Lu6NiPdSn (Immm)
functional: r2SCAN
density ρ: 10.26 g/cm^3
energy above the lowest-energy combination of other phases: 30 meV per atom
cohesive energy per atom: 4.75 eV atom⁻¹
D(E_F): 0.69 per eV per atom

hexagonal CaSr₂Cl₆ (P6̄2m)
functional: r2SCAN
density ρ: 3.24 g/cm^3
energy above the lowest-energy combination of other phases: 28 meV per atom
cohesive energy per atom: 4.28 eV atom⁻¹